C24H30Dy2O18P6 in P-1; r2SCAN+rVV10; me* (DOS) 4.2 m₀; CB effective density of states at room temperature 2.1e+20 cm⁻³; energy separation between the two lowest conduction bands 0.05 eV; hole effective mass mh* 5.5 m₀; hole DOS mass mdh 5.1 m₀; effective DOS Nv (T = 300 K) 2.9e+20 cm⁻³